According to r²SCAN, La$_{2}$MgFeO$_{6}$ (C2/m, monoclinic) has a net magnetic moment μ of 0.00 μB per atom.